DFT results

crystal	space group	theory	ratio of absorption cross-section to particle volume for a small sphere suspended in water at wavelengths of 400 to 700 nm [μm²/μm³]	ratio of absorption cross-section to particle volume for a small sphere suspended in water at wavelengths of 700 to 1350 nm [μm²/μm³]
AlZn$_{2}$Te$_{4}$	P-42m	r2SCAN+rVV10	1.6	17